Computed values

LiIO3 (P63, #173) by r2SCAN+rVV10 -> unit cell volume 129.2 Å³, number of atoms in the cell 10